Computed values

YAg2Al2 (space group I4/mmm)
functional: PBEsol+SOC
cell volume per atom: 19.5 Å³/atom

Zn₂Ti₂C (space group R3̄m)
functional: r2SCAN
cell volume per atom: 14.0 Å³/atom